Calculated properties

crystal & symmetry & theory & result \\
\hline
RaSSe$_2$ & P$\bar{4}$2$_1$m, #113 & r2SCAN+rVV10 & unit-cell volume 233.9 Å³; number of formula units Z 2 \\
Zr2Mo3Ni & R-3m & rVV10 & unit cell volume (hexagonal axes, Z = 3) 317.4 Å³ \\
Ba$_5$Cl$_2$O$_9$Ru$_2$ & P6$_3$/mmc, #194 & DFT (r2SCAN) & cell volume (36 atoms) 739.1 Å³ \\
MoMnFeAl & P4mm & SevenNet-0 (machine-learned potential) & unit cell volume 51.12 Å³; number of atoms in the cell 4 \\
Bi$_2$CrO$_6$Zn & Cm, #8 & r2SCAN+U & unit cell volume (20 atoms) 257.0 Å³ \\
Se$_4$TiZr & Cmmm, #65 & MACE-MPA-0 (machine-learned potential) & unit cell volume (12 atoms) 304.1 Å³ \\
Al$_3$As$_5$Ga$_2$ & Cm, #8 & r2SCAN+D4 & unit cell volume 451.9 Å³; number of formula units Z 2 \\
BiGeSe$_4$ & Pbcn, #60 & r2SCAN+rVV10 & unit cell volume (48 atoms) 1331 Å³; volume per atom 27.73 Å³ \\
Na2NiInF7 & Pnma & r2SCAN+U & unit cell volume (44 atoms) 558.8 Å³ \\
Al$_2$Ti$_3$Zn$_2$ & I4/mmm, #139 & DFT (r2SCAN) & volume of the conventional unit cell (14 atoms) 218.3 Å³ \\
NiRuSi$_4$ & P4/mmm, #123 & SevenNet-0 (machine-learned potential) & volume of the unit cell 85.62 Å³; number of formula units Z 1 \\
AlBaLaO$_4$ & I4mm, #107 & ωB97X & cell volume V 193.8 Å³; number of formula units Z 2 \\